r2SCAN+D3(BJ) predicts that LaIBr2 (space group Cmc21) (uniaxial strain ε = +1% along [100]) has a longest I–X distance (X = first-shell neighbor) of 3.370 Å and a mean lateral strain ε_lat of -0.328 %.